Task: estimate the r²SCAN with HSE06 band edges result for Zr on the Ba site (ZrBa) in Ba2Zr7O16 [#148] (in the growth that favours it most) (remark: further charges may be stable).
Answer: formation energy with the Fermi level at midgap -2.34 eV

Q: What does GGA-PBEsol give for the (110) surface of Ag4Cu [#129] (8.1 Å film)?
A: The vacuum work function is 4.44 eV.

Task: estimate the rVV10 result for YBiSe2F2 [#6].
Answer: highest Gamma-point phonon wavenumber of the calculated cell 359.4 cm^-1 and ΔE_mix vs. P3m1 BiSeF and P3m1 YSeF -15.01 meV atom⁻¹

Task: estimate the r²SCAN+U+rVV10 result for KMnBr2Cl [#123].
Answer: cell volume per atom 28.3 Å3/atom

Q: What does HSE give for GaAlN2 [P4/mmm] (-2% biaxial strain in the (100) plane)?
A: The calculated smallest valence-to-conduction band gap at the same k-point is 3.665 eV.

Task: estimate the r²SCAN result for CaIrInSn [#12].
Answer: nearest-neighbour Ir–Sn distance 2.70 angstrom, nearest-neighbour Ir–In distance 2.77 angstrom and nearest-neighbour Ca–Ir distance 3.00 angstrom

Q: What does r²SCAN give for Ti8Mo2Fe [#12]?
A: The μ_Mo is -0.25 μB and the μ_Fe is -1.26 μB.

Q: What does HSE give for Zr4NiP [#124]?
A: The density of electronic states g(E) within roughly 0.4 eV on either side of the Fermi level is 0.644 states/eV per atom.